Calculated properties

Cs2TiF6 (space group P-3m1)
functional: r2SCAN
cell volume: 165.2 Å³
number of atoms in the cell: 9

monoclinic Hg₈Mg₂S₂Te₇Se (space group Pm, No. 6)
functional: r2SCAN
cell volume: 649.7 Å³
number of formula units Z: 1
volume per atom: 32.48 Å³

BaGeO3 (space group P-1)
functional: r2SCAN
cell volume: 517.8 Å³
number of atoms in the cell: 30

triclinic Si₂Sb₂Te₃Se₃ (space group P1, No. 1)
functional: r²SCAN+D3(BJ)
cell volume: 294.6 Å³
number of formula units Z: 1